1. ordered Pd$_2$Sb$_{0.5}$As$_{0.5}$ in No. 36: DFT (r2SCAN) intensity reflection coefficient at 450 nm 55 %, intensity reflection coefficient at 550 nm 56 %, intensity reflection coefficient at 633 nm 60 %, intensity reflection coefficient at 650 nm 60 %
2. ScCu$_2$In in No. 194: DFT (r2SCAN) intensity reflection coefficient at 450 nm 45 %, intensity reflection coefficient at 550 nm 46 %, intensity reflection coefficient at 633 nm 45 %, intensity reflection coefficient at 650 nm 44 %